Calculations on bilayer calcium ruthenate in I4/mmm with PBEsol yield a volume of the conventional unit cell (Z = 2) of 289.9 Å³.
With r2SCAN, we obtain for Li17RhTa18O36 in P-3m1 a unit cell volume (72 atoms) of 694.8 Å³.
Calculations on YMn2Ge2 in I4/mmm with r2SCAN yield a cell volume (10 atoms) of 181.0 Å³ and a volume per atom of 18.10 Å³.
Calculations on U5Si3C in P63/mcm with r2SCAN yield a volume of the unit cell (18 atoms) of 365.9 Å³.
With r2SCAN, we obtain for NaCuHfN2 in P-4m2 a volume of the unit cell of 76.59 Å³ and a number of formula units Z of 1.
Calculations on Tl3MnBr5 in C2/c with r2SCAN+rVV10 yield a cell volume (36 atoms) of 1074 Å³.
Calculations on AuAlTe2 in I-42d with r2SCAN yield a volume of the unit cell (16 atoms) of 480.2 Å³.
Calculations on KBa2SbO5 in Immm with LDA yield a unit cell volume of 302.4 Å³ and a number of atoms in the cell of 18.